Q: What does BEEF-vdW give for SrPb3Se4 (Cmmm)?
A: The unit cell volume is 499.9 Å³, the number of atoms in the cell is 16 and the volume per atom is 31.25 Å³.

Q: What does DFT-r2SCAN give for tetragonal MgNi4Si3Y2 (P-4m2)?
A: The unit cell volume (Z = 1) is 153.7 Å³.

Task: estimate the GFN1-xTB (tight binding) result for In4P3Sb (Amm2).
Answer: unit cell volume 451.5 Å³ and number of formula units Z 2

Q: What does DFT-r2SCAN give for Cu3As (Pm-3m)?
A: The unit cell volume (4 atoms) is 92.96 Å³.

Task: estimate the MEAM (force field) result for orthorhombic Co5Cu (Cmmm).
Answer: unit cell volume (12 atoms) 135.2 Å³ and volume per atom 11.27 Å³

Task: estimate the DFT-PBEsol result for Fe3MnNi8 (C2/m).
Answer: unit cell volume 258.0 Å³ and number of formula units Z 2

Q: What does DFT-r2SCAN give for T′-La2O4Pd?
A: The unit cell volume (14 atoms) is 208.0 Å³.

Task: estimate the SevenNet-0 (machine-learned potential) result for monoclinic Ag3F7Ru (Cm).
Answer: unit cell volume 345.2 Å³ and number of formula units Z 2

Q: What does rigid-ion Morse (force field) give for tetragonal CaCu2O2 (I4_1/amd) (remark: doubtful: it relaxed to a cell whose proportions differ from the given one's by over 8%)?
A: The unit cell volume (20 atoms) is 228.3 Å³.

Q: What does MACE-MPA-0 (machine-learned potential) give for hexagonal CoPt2 (P-62m)?
A: The unit cell volume is 128.8 Å³, the number of formula units Z is 3 and the volume per atom is 14.31 Å³.

Task: estimate the AM05 result for orthorhombic As4B2GaIn (Amm2).
Answer: unit cell volume (16 atoms) 304.5 Å³

Q: What does DFT-PBE give for rhombohedral AsBrCdHg (R3m)?
A: The unit cell volume (hexagonal axes) is 398.0 Å³, the number of formula units Z is 3 and the volume per atom is 33.17 Å³.

Task: estimate the DFT-PBEsol result for monoclinic H8NC3Cl (P2_1/c).
Answer: unit cell volume 487.0 Å³ and number of atoms in the cell 52

Q: What does r2SCAN+SOC give for hexagonal AuC2SnW4 (P-6m2)?
A: The unit cell volume (8 atoms) is 114.9 Å³ and the volume per atom is 14.36 Å³.

Q: What does PET-OMAD-S (machine-learned potential) give for cubic NbFeSb (niobium iron antimonide) (F-43m)?
A: The unit cell volume (12 atoms) is 204.6 Å³ and the volume per atom is 17.05 Å³.

Q: What does SevenNet-0 (machine-learned potential) give for Ca4TeSF4 (C2/m)?
A: The unit cell volume (Z = 2) is 394.7 Å³.

Task: estimate the r2SCAN+rVV10 result for tetragonal AgCsTe2 (I4/mmm).
Answer: unit cell volume (Z = 4) 562.9 Å³ and volume per atom 35.18 Å³

Task: estimate the HISS result for tetragonal Ti2O (dititanium monoxide) (P4_2/mnm).
Answer: unit cell volume (6 atoms) 71.56 Å³ and volume per atom 11.93 Å³

Q: What does PET-OMAD-S (machine-learned potential) give for monoclinic N2OSiTi (Cc)?
A: The unit cell volume (20 atoms) is 281.7 Å³.

Q: What does r2SCAN+SOC give for rhombohedral TiN (titanium mononitride) (R3m)?
A: The unit cell volume (hexagonal axes, Z = 6) is 115.1 Å³.

Task: estimate the DFT-r2SCAN result for Pt4Pd6LiCu (I4/mmm).
Answer: unit cell volume (24 atoms) 346.2 Å³ and volume per atom 14.43 Å³

Task: estimate the PET-OMat-S (machine-learned potential) result for rhombohedral Pb2SSe (R-3m).
Answer: unit cell volume (hexagonal axes) 342.2 Å³ and number of atoms in the cell 12

Task: estimate the r2SCAN+rVV10 result for orthorhombic InTe3 (Cmcm).
Answer: unit cell volume 493.3 Å³ and number of atoms in the cell 16

Task: estimate the DFT-PBEsol result for Ba3Os5O15 (P4/mbm).
Answer: unit cell volume 583.3 Å³ and number of formula units Z 2

Task: estimate the DFT-PBE result for Ta2InC (P63/mmc).
Answer: unit cell volume (8 atoms) 126.0 Å³ and volume per atom 15.75 Å³

Q: What does PET-MAD-S 1.6 (machine-learned potential) give for TaW3Si3Ge (Pmm2)?
A: The unit cell volume (8 atoms) is 120.1 Å³.

Q: What does r2SCAN+SOC give for orthorhombic Mo2Nb3TaW6 (Immm)?
A: The unit cell volume is 394.4 Å³ and the number of formula units Z is 2.

Task: estimate the r2SCAN+U result for rhombohedral MoO6Sc3 (R-3).
Answer: unit cell volume (hexagonal axes) 723.6 Å³ and number of atoms in the cell 60

Q: What does DFT-HSE06 give for tetragonal Ge3Ru2 (P-4c2)?
A: The unit cell volume is 300.6 Å³ and the number of atoms in the cell is 20.

Task: estimate the DFT-PBEsol result for orthorhombic CaCu2Sr (Amm2).
Answer: unit cell volume 199.2 Å³, number of formula units Z 2 and volume per atom 24.91 Å³

Q: What does DFT-r2SCAN give for orthorhombic Ca6Ni2Sn (Immm)?
A: The unit cell volume (Z = 4) is 1009 Å³.

Task: estimate the DFT-r2SCAN result for orthorhombic AlCoZr (Cmcm).
Answer: unit cell volume (24 atoms) 372.7 Å³